DFT results

| Crystal | Space group | Method | Result |
|---|---|---|---|
| BiSbS₃ | C2/m | r²SCAN+rVV10 and r²SCAN | electron Fröhlich coupling constant 1.50; electron polaron stabilization energy 36 meV; electron-polaron mass m_pol 1.4 m0; Fröhlich polaron coupling constant for holes 1.24; polaron binding energy E_p (holes) 29 meV; effective mass of the hole polaron 0.75 m0 |
| cubic Ir (100) on cubic FeCo (110), lattice match 2 | - | r²SCAN+rVV10 | W_sep 5.41 J/m^2; shortest nearest-neighbour distance across the interface 2.38 Å; contact potential difference 0.709 eV |